At the RPBE against the same mixture level, (S4)(PF6)2 [C2/m] (compare: mixture) shows a RPBE formation energy with respect to the mixture of competing phases of 40 meV/atom.
According to RPBE against the same mixture, tetragonal RbCrF3 perovskite (compare: mixture) has a RPBE formation energy with respect to the mixture of competing phases of 89 meV/atom.